DFT results

Within r2SCAN, cubic Na2O (sodium oxide) [No. 224] is found to have a unit cell volume of 124.1 Å³ and a number of formula units Z of 2.
Within r2SCAN, tetragonal SeO2 (selenium dioxide) [No. 135] is found to have a unit cell volume of 364.1 Å³ and a number of atoms in the cell of 24.
trigonal Al2Tl2SeTe3 [No. 156] was studied in r²SCAN+rVV10, where its unit cell volume equals 255.8 Å³ and its number of formula units Z equals 1.
Within LDA, MoSi3C4 [P3m1] is found to have a conventional cell volume of 86.13 Å³ and a number of atoms in the cell of 8.
Within PBEsol, rhombohedral Al3In4P6As [No. 160] is found to have a unit cell volume (hexagonal axes) of 989.4 Å³, a number of atoms in the cell of 42 and a volume per atom of 23.56 Å³.
Within PBEsol, orthorhombic SnSc8Ge3N2 [No. 38] is found to have a cell volume V of 513.6 Å³ and a number of formula units Z of 2.
monoclinic C2H6NaO3PSe [No. 14] was studied in r²SCAN+rVV10, where its volume of the conventional unit cell equals 627.2 Å³ and its number of formula units Z equals 4.
tetragonal IrRa2H4 [No. 136] was studied in r2SCAN, where its unit cell volume equals 280.1 Å³, its number of formula units Z equals 2 and its volume per atom equals 20.01 Å³.
Within PBEsol, cubic Tl3Ca [No. 221] is found to have a unit-cell volume (Z = 1) of 107.5 Å³.
monoclinic RuYO4 [No. 13] was studied in r²SCAN+rVV10, where its cell volume V (Z = 2) equals 142.7 Å³ and its volume per atom equals 11.89 Å³.
rhombohedral Mg4SSe2Te [No. 160] was studied in r2SCAN, where its unit cell volume (hexagonal axes) equals 647.1 Å³ and its number of atoms in the cell equals 24.
CaHN [I4mm] was studied in r2SCAN, where its volume of the unit cell equals 70.19 Å³ and its number of formula units Z equals 2.
cubic Co2LiGe [No. 225] was studied in r2SCAN, where its unit-cell volume equals 170.2 Å³, its number of atoms in the cell equals 16 and its volume per atom equals 10.64 Å³.
Within PBEsol, tetragonal CdRu2Y3 [No. 123] is found to have a volume of the conventional unit cell of 125.8 Å³ and a number of atoms in the cell of 6.
rhombohedral Al3InO6 [No. 146] was studied in PBE, where its unit cell volume (hexagonal axes) equals 292.1 Å³ and its number of formula units Z equals 3.
trigonal In2BAs3 [No. 156] was studied in MACE-MPA-0 (machine-learned potential), where its unit-cell volume (Z = 1) equals 147.2 Å³ and its volume per atom equals 24.54 Å³.
tetragonal Nb2SrBaO6 [No. 123] was studied in MACE-MPA-0 (machine-learned potential), where its unit-cell volume equals 139.3 Å³ and its number of formula units Z equals 1.
hexagonal Sn3Zr5 [No. 193] was studied in PBEsol, where its volume of the conventional unit cell equals 353.4 Å³ and its number of atoms in the cell equals 16.
monoclinic Ag5NaCl6 [No. 12] was studied in r2SCAN, where its cell volume equals 514.6 Å³, its number of formula units Z equals 2 and its volume per atom equals 21.44 Å³.
Cs4SeTe [P4/mmm] was studied in PET-MAD-S 1.6 (machine-learned potential), where its volume of the unit cell equals 328.2 Å³, its number of atoms in the cell equals 6 and its volume per atom equals 54.70 Å³.
orthorhombic PbAu2Na3 [No. 42] was studied in r2SCAN, where its unit cell volume equals 582.0 Å³ and its number of formula units Z equals 4.
Within MEAM (force field), tetragonal Fe3Mn [No. 123] is found to have a unit cell volume (Z = 1) of 47.40 Å³.
hexagonal Sr4OI6 [No. 186] was studied in r²SCAN+rVV10, where its volume of the unit cell equals 765.2 Å³ and its number of formula units Z equals 2.
trigonal Hf3Se5Te [No. 156] was studied in r²SCAN+D3(BJ), where its conventional cell volume equals 234.9 Å³ and its number of formula units Z equals 1.
Within PBEsol, tetragonal Pb2FeTaO6 (lead iron tantalate) [No. 123] (remark: not the ground state) is found to have a unit cell volume (10 atoms) of 125.4 Å³.
Within MACE-MPA-0 (machine-learned potential), GaAl2P2As [P3m1] is found to have a volume of the conventional unit cell (6 atoms) of 129.7 Å³ and a volume per atom of 21.62 Å³.
monoclinic S2N2 (disulfur dinitride) [No. 14] was studied in rev-vdW-DF2, where its cell volume V (8 atoms) equals 129.9 Å³.
YIn4P5 [I-4m2] was studied in HISS, where its volume of the conventional unit cell (20 atoms) equals 527.3 Å³.
rhombohedral Zr5Sc2N8 [No. 166] was studied in r2SCAN, where its unit cell volume (hexagonal axes) equals 547.2 Å³ and its number of atoms in the cell equals 45.
orthorhombic Ga2Li2Se3S [No. 42] was studied in PET-MAD-S 1.6 (machine-learned potential), where its cell volume V equals 666.8 Å³ and its number of formula units Z equals 4.
cubic SnNF [No. 216] was studied in r2SCAN, where its conventional cell volume equals 140.6 Å³ and its number of formula units Z equals 4.
Pb2Cd2S3Te [Pm] was studied in r2SCAN, where its cell volume V equals 242.6 Å³, its number of formula units Z equals 1 and its volume per atom equals 30.33 Å³.